First-principles data

| formula | symmetry | functional | unscreened Drude plasma energy [eV] | lowest unscreened intraband plasma energy over electric-field directions [eV] | lowest volume plasmon energy Ep [eV] | −ε1/ε2 at 633 nm | solar absorptivity of the opaque material [%] | visible light transmittance of a 10 nm film [%] |
|---|---|---|---|---|---|---|---|---|
| La₃MgIn₁₂ | P4/mmm | r2SCAN meta-GGA | 4.62 | 3.46 | 11.70 | 0.94 | 25 | 18 |